{"formula": "monoclinic CrBiK2Se4", "sg": "P2/m", "xc": "r²SCAN+rVV10", "DOS-weighted average of E − E_VBM over occupied Cr 3d states [eV]": -2.15, "Se 4p orbital occupancy per atom": 4.8, "DOS-weighted average of E − E_VBM over occupied Se 4p states [eV]": -2.27}